DFT results

Compound; Symmetry; Theory; Refractive indices for light polarised (across c); Refractive indices for light polarised (along c)
silver magnesium aluminum selenide AgMg2AlSe4; I-42m; r²SCAN and r²SCAN+rVV10; 2.269; 2.211